Computed values

DFT (r2SCAN) gives tetragonal TaGe2 [No. 129] a ρ × λ parallel to the c axis of 48.10 10⁻¹⁶ Ω m² and an energy per atom referenced to the P6222 structure of 65.77 meV per atom.